{"formula": "orthorhombic ZrFeOs2B2", "sg": "Cmmm", "case": "up-up-down spin configuration", "xc": "r²SCAN", "remark": "doubtful", "energy relative to the parallel start [meV per Fe atom]": 23.24}